1. Pb (Im-3m): PET-OMAD-S (machine-learned potential) cell volume V 59.80 Å³, number of atoms in the cell 2
2. ScRhH (Pmma): r2SCAN meta-GGA conventional cell volume 71.94 Å³, number of formula units Z 2
3. In2BiAs (I-42d): r²SCAN+rVV10 unit cell volume 521.4 Å³, number of formula units Z 4
4. LiCaSbCl6 (P-31c, No. 163): r²SCAN+rVV10 unit cell volume 444.2 Å³, number of formula units Z 2
5. Ca2Pd3 (Cmce): r²SCAN+rVV10 cell volume V (20 atoms) 415.9 Å³
6. Mn6SnGeC2 (P4/mmm, No. 123): MACE-MPA-0 (machine-learned potential) cell volume V 119.4 Å³, number of atoms in the cell 10, volume per atom 11.94 Å³
7. Nb2Ta3C5 (C2/m): r2SCAN meta-GGA volume of the conventional unit cell 223.8 Å³, number of formula units Z 2
8. K2CdSnTe4 (I-4, No. 82): r2SCAN meta-GGA unit cell volume (16 atoms) 643.7 Å³, volume per atom 40.23 Å³
9. In3P2As (P63mc, No. 186): GFN1-xTB (tight binding) unit cell volume 324.8 Å³, number of formula units Z 2
10. LuAl3C3 (P63/mmc): HSE06 hybrid DFT cell volume (14 atoms) 169.5 Å³
11. Ca2NiCu3Ga4 (P-4m2, No. 115): r2SCAN meta-GGA unit cell volume 171.5 Å³, number of formula units Z 1
12. Ag3CdHg2P3S12 (C2, No. 5): r2SCAN meta-GGA cell volume V (42 atoms) 1028 Å³, volume per atom 24.48 Å³
13. epsilon-CoSi: rev-vdW-DF2 volume of the conventional unit cell (Z = 4) 86.24 Å³
14. Ta2NbW2V4 (C2/m, No. 12): PET-OMAD-S (machine-learned potential) unit-cell volume (18 atoms) 273.0 Å³
15. CaHN (Ama2, No. 40): PBEsol+D3(BJ) cell volume V (12 atoms) 124.1 Å³, volume per atom 10.34 Å³
16. TiNi2Ge (P63/mmc, No. 194): DFT-LDA cell volume 99.73 Å³, number of formula units Z 2
17. La2O3 (P63mc): r2SCAN meta-GGA volume of the unit cell (40 atoms) 657.2 Å³, volume per atom 16.43 Å³
18. Ag2ZnSiSSe3 (Cm, No. 8): DFT (PBEsol) conventional cell volume (Z = 4) 726.6 Å³
19. orthorhombic NiSi (Pnma, No. 62): DFT (PBEsol) volume of the conventional unit cell 94.53 Å³, number of formula units Z 4
20. Sr2TeBr2 (C2/m): rVV10 volume of the unit cell 369.5 Å³, number of atoms in the cell 10
21. Ag2BeGeSe4 (I-4, No. 82): r2SCAN meta-GGA unit cell volume 368.2 Å³, number of atoms in the cell 16
22. defect chalcopyrite ZnGa2S4: BEEF-vdW cell volume V 306.6 Å³, number of atoms in the cell 14
23. Ti6InPb (Pm-3, No. 200): r²SCAN+rVV10 unit-cell volume (8 atoms) 144.5 Å³, volume per atom 18.06 Å³
24. NiIrPt (P-3m1): DFT-LDA volume of the conventional unit cell (Z = 2) 78.30 Å³, volume per atom 13.05 Å³
25. LiMnNiSn (F-43m, No. 216): DFT (PBE) volume of the conventional unit cell 229.4 Å³, number of atoms in the cell 16
26. Na2Au2SeS5 (C2, No. 5): OFR2 unit cell volume 462.9 Å³, number of formula units Z 2
27. Bi(BF4)F2 (Cm, No. 8): r²SCAN+rVV10 unit cell volume 222.6 Å³, number of atoms in the cell 16
28. Sr2Mg2SiGe (Pmc21, No. 26): MACE-MPA-0 (machine-learned potential) unit cell volume 308.7 Å³, number of formula units Z 2
29. TiTaNbN3 (Imm2, No. 44): PET-MAD-S 1.6 (machine-learned potential) unit cell volume (Z = 2) 123.6 Å³, volume per atom 10.30 Å³
30. Rb4NaNb5O15 (Pm, No. 6): HSEsol cell volume V 648.5 Å³, number of formula units Z 2
31. Ba2AuIn3 (Cm): PET-MAD-S 1.6 (machine-learned potential) conventional cell volume 368.0 Å³, number of formula units Z 2, volume per atom 30.66 Å³
32. Cs3Bi (Fm-3m, No. 225): r2SCAN meta-GGA unit cell volume (Z = 4) 821.9 Å³